Simulation summary

GdLuCu₂Ge₂ [Pmn2₁]
functional: r2SCAN
magnetic moment: 7.1 μB/formula unit

Sn₂SbS₂I₃ [Cmc2₁]
functional: r²SCAN+rVV10
magnetic moment: 0.00 μB/formula unit